Simulation summary

formula, symmetry, functional, result
In2CuLaSi, Imm2, r²SCAN, unit cell volume (Z = 2) 220.3 Å³
GaInAl2PSb3, Amm2, HISS+SOC, unit cell volume 444.8 Å³; number of formula units Z 2; volume per atom 27.80 Å³
NiGa7B8F32, P1, r²SCAN, unit cell volume 703.7 Å³; number of atoms in the cell 48
AuPd9Co2, P4/mmm, r²SCAN, unit cell volume 176.4 Å³; number of atoms in the cell 12; volume per atom 14.70 Å³
AlInS3, C2/m, MACE-MPA-0+D3(BJ) (machine-learned potential), unit cell volume (Z = 4) 452.6 Å³
CuLiBaSi, R3m, GGA-PBEsol, unit cell volume (hexagonal axes) 257.4 Å³; number of formula units Z 3; volume per atom 21.45 Å³
Zr2S3Se, P-6m2, rev-vdW-DF2, unit cell volume 275.7 Å³; number of atoms in the cell 12; volume per atom 22.97 Å³
CeNa2Te2F, Cmmm, SevenNet-0 (machine-learned potential), unit cell volume 382.5 Å³; number of formula units Z 2
TiVO4, P21/c, GGA-PBEsol, unit cell volume (Z = 2) 120.1 Å³; volume per atom 10.01 Å³
Os3TaTi2Si3, Ima2, GGA-PBE, unit cell volume 524.5 Å³; number of formula units Z 4
NiCaRb2F6, Fm-3m, r2SCAN+U, unit cell volume (40 atoms) 614.4 Å³
HgNa2GeS4, I-4, r²SCAN, unit cell volume (Z = 2) 401.8 Å³; volume per atom 25.11 Å³
ScBN2, C2/m, SevenNet-l3i5 (machine-learned potential), unit cell volume 224.1 Å³; number of atoms in the cell 24; volume per atom 9.339 Å³
Co4MoNb, F-43m, r²SCAN, unit cell volume 289.4 Å³; number of atoms in the cell 24
CdRbSb, P4/nmm, r2SCAN+rVV10, unit cell volume (Z = 2) 201.4 Å³
demicheleite-(Cl) (BiSCl), -, GGA-PBEsol, unit cell volume 305.8 Å³; number of atoms in the cell 12; volume per atom 25.48 Å³